Computed values

According to DFT-r2SCAN, Ba5(BO3)3Br (C222_1) has a hole mass (along a) of 3.0 m_e, a hole mass (along c) of 5.9 m_e and a hole mass (along b) of 6.8 m_e.
At the HSE06+SOC level, holes in GaAs (P42/mnm) shows a Seebeck coefficient at 300 K (doping 1e+18 per cm³) of 398 μV/K, a Seebeck coefficient at 300 K (doping 1e+19 per cm³) of 221 μV/K, a Seebeck coefficient at 300 K (doping 1e+20 per cm³) of 99 μV/K and a Seebeck coefficient at 300 K (doping 1e+21 per cm³) of 33 μV/K.
According to DFT-PBEsol, Zr2Ti4GeAs2 (Amm2) (+2% biaxial strain in the (001) plane) has a calculated band gap of 0.00 eV.
According to SCAN+rVV10, Mg6SSe5 (C2/m) has a hole mass (harmonic mean over directions) of 0.419 m_e.
According to PBE0, Sn on In's site next to a vacancy of O in InGaZnO4 (P2/m) (an ordered alloy) has a binding energy (positive if they attract) (Sn_In(+1) + v_O(+2) → Sn_In–v_O(+3)) of -0.83 eV and a binding energy (positive if they attract) (Sn_In(+1) + v_O(0) → Sn_In–v_O(+1)) of -0.05 eV.
According to DFT-r2SCAN, the V-Mn-Ru compound V5Mn4Ru (P4/mmm) has a mean Bader basin volume (V) of 11.1 Å³, a mean Bader basin volume (Mn) of 14.7 Å³ and a mean Bader basin volume (Ru) of 18.4 Å³.
According to optPBE-vdW, thiophosphoryl fluoride (PSF3) (Pmn2_1) has a lowest optical phonon at the zone centre (negative if imaginary) of 32.99 cm⁻¹.
According to r2SCAN shifted to the HSE06 gap, SrMnOS (Cmc2_1) has a refractive index at long wavelengths of 2.07, an electronic permittivity of 4.28, a refractive index at 589 nm of 2.15, a birefringence at long wavelengths of 0.109, a birefringence at 589 nm of 0.137 and a Abbe number of 18.
At the r2SCAN+U level, Ba3Fe2WO9 (P-3m1) shows an energy above hull of 0.0 meV/atom and a density of 7.12 g/cm³.
At the DFT-r2SCAN level, Ba2MgAu2 (Ibam) shows an interband ε2 (3 eV) of 3.5 and an interband ε2 (5 eV) of 4.7.
According to DFT-r2SCAN, the Mg-Rh-Ga compound MgRh2Ga5 (Immm) has a reflectance (450 nm) of 51 %, a reflectance (550 nm) of 55 %, a reflectance (633 nm) of 58 % and a reflectance (650 nm) of 58 %.
According to DFT-r2SCAN, the Pd-Ga compound Pd5Ga3 (Pbam) has a reflectance (450 nm) of 52 %, a reflectance (550 nm) of 59 %, a reflectance (633 nm) of 61 % and a reflectance (650 nm) of 62 %.
At the DFT-HSE06 level, a Zn-on-Al substitution next to an Al vacancy in corundum (alumina) (remark: Zn_Al–v_Al can rearrange into a lower defect; v_Al can rearrange into a lower defect) shows a binding energy (positive if they attract) (Zn_Al(-1) + v_Al(0) → Zn_Al–v_Al(-1)) of 0.28 eV, a binding energy (positive if they attract) (Zn_Al(-1) + v_Al(-1) → Zn_Al–v_Al(-2)) of -0.02 eV and a binding energy (positive if they attract) (Zn_Al(-1) + v_Al(-2) → Zn_Al–v_Al(-3)) of -0.35 eV.
At the DFT (LDA) level, NiTeSe (Pmn2_1) shows a volume of 19.1 Å³ per atom.
At the r2SCAN with HSE06 band edges level, interstitial N in Y2ScN3 (P-3m1) shows a transition level below conduction band (+2/+1) of 0.60 eV, a transition level above valence band (+1/0) of 0.78 eV, a transition level below conduction band (+1/0) of 0.22 eV, a transition level above valence band (0/-1) of 0.89 eV and a transition level below conduction band (0/-1) of 0.10 eV.
At the r2SCAN+rVV10 with HSE06 band edges level, P63/mmc InGaO3(10-12) on Pmn21 Ag3PS4(100) shows a valence offset (film less substrate) of -2.26 eV and a conduction offset (film less substrate) of -1.26 eV.
At the DFT-HSE06 level, a Ti-on-Ta substitution in Zn2TaN3 (zinc tantalum nitride) (Cmc2_1) shows a transition level above valence band (+3/-1) of 0.52 eV and a transition level below conduction band (+3/-1) of 2.97 eV.
According to DFT-HSE06, the Mn-Ni compound MnNi3 (I4/mmm) has a net magnetic moment of 1.47 μB per atom. Measurements on MnNi3 (Pm-3m) find a saturation moment per atom of 1.015 μB (ordered, annealed 3 weeks at 470 C, extrapolated to infinite field and 0 K, specific magnetization).
At the DFT-r2SCAN level, the Ta-Nb-Ir compound Ta4NbIr5 (P4/mmm) shows a states at the Fermi level per eV per atom of its element (Ta 5d) of 0.86, a states at the Fermi level per eV per atom of its element (Nb 4d) of 0.87 and a states at the Fermi level per eV per atom of its element (Ir 5d) of 0.37.
At the DFT-r2SCAN level, AcBiV2O8 (actinium bismuth vanadium oxide) (I-4m2) shows an electron mass (in the ab plane) of 3.9 m_e and an electron mass (along c) of 0.79 m_e.
According to phonons at Γ and the response to a field (r2SCAN), LuZnGaO4 (lutetium zinc gallium oxide) (R3m) has a static permittivity, as AMSET was given it of 12.8 and a polar phonon's effective energy of 66 meV.
According to DFT-r2SCAN, the La-In-Al compound La5InAl5 (P-6m2) has a permittivity at 633 nm (ε1) of -2.4 and a permittivity at 633 nm (ε2) of 25.
At the r2SCAN+rVV10 level, AgCoTe2 (silver cobalt telluride) (R-3m) shows an elastic constant (C11) of 85.3 GPa, an elastic constant (C12) of 36.5 GPa, an elastic constant (C13) of 43.8 GPa, an elastic constant (C33) of 198 GPa, an elastic constant (C44) of 2.9 GPa and an elastic constant (C14) of 0.5 GPa.
According to DFT-PBEsol, Zn3InGaSe6 (zinc indium gallium selenide) (R3m) has a lowest optical phonon at the zone centre (negative if imaginary) of 23.73 cm⁻¹.